DFT results

TiW$_2$Ta$_3$ in No. 123; r2SCAN; conventional cell volume 102.5 Å³; number of formula units Z 1; volume per atom 17.08 Å³
Pt$_9$NiMn$_2$ in No. 164; PET-OMat-S (machine-learned potential); volume of the conventional unit cell 179.2 Å³; number of atoms in the cell 12
YScSi in P4/nmm; SCAN; cell volume V (6 atoms) 136.1 Å³
NbAsO$_5$ in No. 15; r2SCAN+rVV10; unit cell volume (Z = 4) 298.5 Å³